DFT results

Task: estimate the r2SCAN+rVV10 result for BiBa2I (R-3m, No. 166).
Answer: formation energy from the elements -1.6 eV/atom

Q: What does r2SCAN give for SrK2Br3Cl (Pmc21, No. 26)?
A: The formation energy from the elements is -2.3 eV/atom.

Task: estimate the PBEsol result for TiAu2Cd (Fm-3m).
Answer: formation energy from the elements -0.3 eV/atom